First-principles data

TaNbRu3 (Cmcm) by rev-vdW-DF2 → density of states within about 0.2 eV of the Fermi energy 0.671 states/eV per atom
Ga1 Ge2 Y2 (Immm), (010) facet by r2SCAN → E_vac − E_F 4.06 eV